First-principles data

| crystal | space group | system | method | film's refractive index n at 365 nm | film's extinction coefficient k at 365 nm |
|---|---|---|---|---|---|
| Li2In2AlGe2As | Imm2, #44 | gap: HSE06, wavelength: 365, period: 100, width: 30, height: 150 | r2SCAN with the gap of HSE06, with independent particles | 4.09 | 2.42 |
| MgVO3 | Cmcm | gap: own, wavelength: 365, period: 100, width: 30, height: 150 | r2SCAN+U, with independent particles | 1.96 | 0.09 |